- orthorhombic Rh2Sc3Y (space group Pmc21, #26): r²SCAN ΔE_f -0.7 eV/atom
- cubic InAg6O8Cl (space group Fm-3m, #225): r²SCAN ΔE_f -0.5 eV/atom
- tetragonal Au2PtY (space group I4/mmm, #139): r2SCAN+SOC (remark: doubtful: it includes the strain energy of another functional's geometry) ΔE_f -0.8 eV/atom
- cubic Co7W (space group Fm-3m, #225): r²SCAN ΔE_f 0.2 eV/atom
- V3Zn4 (space group P6/mmm): PET-MAD-S 1.6 (machine-learned potential) ΔE_f 0.2 eV/atom
- cubic AlAg4Sc (space group F-43m, #216): OFR2 ΔE_f -0.1 eV/atom
- stannite-type SnCdCu2S4: r2SCAN+rVV10 ΔE_f -0.5 eV/atom
- W2MoSiC4 (space group P3m1): AM05 ΔE_f 0.4 eV/atom
- tetragonal Ni12Mn3W (space group P4/mmm, #123): r²SCAN ΔE_f -0.2 eV/atom
- B19 TiPd (space group Pmma): BEEF-vdW, with its ensemble's spread ΔE_f -0.5 eV/atom
- β-Ge3N4: PBE ΔE_f 0.0 eV/atom [experimental value: Ge3N4 (phase not stated): formation enthalpy = -61.9 kJ/mol (298 K)]
- monoclinic Lu4Te3S4 (space group C2/m, #12): HSE06 ΔE_f -1.8 eV/atom
- monoclinic K3Cm(PO4)2 (space group P21/m, #11): r²SCAN ΔE_f -2.8 eV/atom
- tetragonal PuTlO (space group P4/nmm, #129): r²SCAN ΔE_f -2.0 eV/atom
- orthorhombic MnSmO3 (space group Pnma, #62): r2SCAN+U ΔE_f -3.0 eV/atom
- Hf2Mo2CN2 (space group Imm2): PET-OMat-S (machine-learned potential) ΔE_f -0.8 eV/atom